First-principles data

| compound | symmetry | case | functional | result |
|---|---|---|---|---|
| WS2 | P-6m2 | interstitial H | r2SCAN+rVV10 with HSE06 band edges | zero-phonon line energy E_ZPL for capture of a hole by the defect with charge 0 1.08 eV; lattice reorganization energy λ (h⁺ capture, initial q = 0) 0.67 eV; average phonon energy ⟨ħω⟩ for hole trapping at a defect of charge 0 55 meV; lower limit on the Huang–Rhys factor for hole capture by a center of charge 0 12.2; classical nonradiative hole-trapping barrier (defect charge 0 before capture) 0.06 eV |
| tetragonal strontium copper oxide SrCu2O2 | I41/amd, no. 141 | F dopant on an O site (FO) | r2SCAN with HSE06 band edges | zero-phonon line energy E_ZPL for capture of a hole by the defect with charge 0 1.92 eV; lattice reorganization energy λ (h⁺ capture, initial q = 0) 0.68 eV; average phonon energy ⟨ħω⟩ for hole trapping at a defect of charge 0 25 meV; classical nonradiative hole-trapping barrier (defect charge 0 before capture) 0.56 eV; free-to-bound emission peak (radiative hole capture, initial q = 0) 1.24 eV; free-to-bound emission linewidth at 300 K (hole capture in charge state 0) 0.46 eV |